We ran r²SCAN+rVV10 with HSE06 band edges on a Liᵢ center in platinum(IV) sulfide (space group R3̄m) and found that its emission width at 300 K (hole capture at charge 0) is 0.23 eV.
When a V_S center in CuSbS₃ (space group R3̄) is calculated with r²SCAN+rVV10 with HSE06 band edges, the emission width at 300 K (hole capture at charge +1) is 0.22 eV.
We ran r²SCAN with HSE06 band edges on a Eu_Cu center in AlCu₂BSe₄ (space group I4̄) (direct coordinates 0 0.5 0.25, Wyckoff symbol 2c) (remark: further charges may be stable) and found that its emission width at 300 K (hole capture at charge 0) is 0.44 eV.
When a Li_Sr center in B1 strontium sulphide is calculated with r²SCAN+rVV10 with HSE06 band edges, the emission width at 300 K (electron capture at charge 0) is 0.41 eV.
When vanadium replacing Li in SrLi₄P₂ (space group R3̄m) (direct coordinates 0 0 0.14, Wyckoff symbol 6c) is calculated with r²SCAN with HSE06 band edges, the emission width at 300 K (electron capture at charge +2) is 0.36 eV.
When a Tb_La center in potassium lanthanum sulfide (space group R3̄m) is calculated with r²SCAN+rVV10 with HSE06 band edges, the emission width at 300 K (electron capture at charge +1) is 0.46 eV.
We ran r²SCAN with HSE06 band edges on a N_O center in Li₂Mg₂S₃O₁₂ (space group Pbcn) (8d site (0.18, 0.17, 0.74)) and found that its emission width at 300 K (electron capture at charge 0) is 0.95 eV.
We ran r²SCAN with HSE06 band edges on a Tb_W center in Tb₃WO₉B (space group P6₃) and found that its emission width at 300 K (electron capture at charge -2) is 0.65 eV.
When a Li_Mg center in magnesium cyanamide (space group P6₃/mmc) is calculated with r²SCAN with HSE06 band edges (remark: further charges may be stable), the emission width at 300 K (electron capture at charge 0) is 0.56 eV.
We ran r²SCAN with HSE06 band edges on Pt on Ge's site in zinc-blende GeSi (space group F-43m) and found that its emission width at 300 K (hole capture at charge -1) is 0.20 eV.
When interstitial O in ZnInGaO4 (space group R3m) is calculated with r²SCAN with HSE06 band edges, the emission width at 300 K (electron capture at charge +1) is 0.67 eV.
We ran r²SCAN with HSE06 band edges on a V_O center in TiGeO₄ (space group Cmmm) (Wyckoff position 4h (0.2, 0, 0.5)) (remark: further charges may be stable) and found that its emission width at 300 K (hole capture at charge +1) is 0.56 eV.